ML indium monoselenide/niobium disulfide was studied in r2SCAN+rVV10 with HSE06 band edges (remark: this method failed a lab check: a barrier's change between two contacts, against spectra), where its n-type SBH equals 1.81 eV and its p-type SBH equals 0.598 eV. tetragonal Co5Fe11 (space group P4/mmm) was studied in r2SCAN, where its D_calc equals 8.25 g/cm3, its decomposition energy (negative if stable) equals 4 meV atom⁻¹, its crystal binding energy relative to isolated atoms equals 4.84 eV per atom and its DOS at E_F equals 0.39 per eV per atom. The B 1s level in rhombohedral B2Ca3Co7 (space group R-3m) (reference: ZrB2, in space group 191) was studied in r2SCAN, where its binding energy relative to the Fermi level equals 187.08 eV, its chemical shift of the core level equals -0.82 eV, its initial-state component of the XPS chemical shift equals -0.43 eV and its final-state relaxation component of ΔBE equals -0.40 eV. tetragonal AuIrSn4 (space group P4/mmm) was studied in r2SCAN, where its Ir 5d contribution to N(E_F) in states per eV per Ir atom equals 0.41, its Au 5d contribution to N(E_F) in states per eV per Au atom equals 0.11, its Sn 5s contribution to N(E_F) in states per eV per Sn atom equals 0.11 and its Sn 5p contribution to N(E_F) in states per eV per Sn atom equals 0.25.